DFT results

formula	symmetry	functional	result
SrSbNO2	Ima2	MACE-MPA-0+D3(BJ) (machine-learned potential)	volume of the unit cell (Z = 4) 269.5 Å³
silicon(IV) oxide	I41/amd	non-SCC DFTB (tight binding)	volume of the unit cell 98.16 Å³; number of atoms in the cell 12; volume per atom 8.180 Å³
Ge2As2Te5	P-3m1	r2SCAN+rVV10	conventional cell volume 247.0 Å³; number of atoms in the cell 9
ordered Ti5Si0.5Ge0.5	C2/m	r2SCAN+D3(BJ)-ATM+SOC	cell volume V (24 atoms) 385.4 Å³
CaTaNO2	I4/mcm	r2SCAN+D3(BJ)	unit cell volume 240.6 Å³; number of formula units Z 4; volume per atom 12.03 Å³
Cs12Ba6MnMo11O48	P1	r2SCAN+U	cell volume V 1537 Å³; number of atoms in the cell 78
Ti4CrN5	R-3m	r²SCAN	unit-cell volume (hexagonal axes, Z = 3) 282.4 Å³
YInN2	P3m1	r²SCAN	cell volume V 61.36 Å³; number of formula units Z 1; volume per atom 15.34 Å³